First-principles data

r²SCAN+D3(BJ)-ATM gives Cd1 Mg1 S2 Se2 Zn2 (space group #5) a conventional cell volume (16 atoms) of 368.3 Å³.

LDA predicts that Nb1 W1 (space group #65) has a conventional cell volume (Z = 2) of 64.66 Å³.

r2SCAN predicts that B2 Ba2 Ca1 S6 (space group #12) has a conventional cell volume (Z = 2) of 531.5 Å³.

r2SCAN gives Ni1 O4 Pr1 Sr1 (space group #65) a conventional cell volume (Z = 4) of 357.6 Å³.

r²SCAN+D3(BJ)-ATM gives SrCaCuN (space group Cmcm) a conventional cell volume of 336.0 Å³ and a number of atoms in the cell of 16.

PET-OMAD-S (machine-learned potential) predicts that Al1 Cu1 Ti2 (space group #47) has a conventional cell volume (4 atoms) of 58.74 Å³.

vdW-DF-cx gives Ag1 O8 W2 Y1 (space group #12) a conventional cell volume of 606.9 Å³, a number of formula units Z of 4 and a volume per atom of 12.64 Å³.

r²SCAN+rVV10 gives O7 Ru1 Ti2 (space group #14) a conventional cell volume of 840.0 Å³ and a number of atoms in the cell of 80.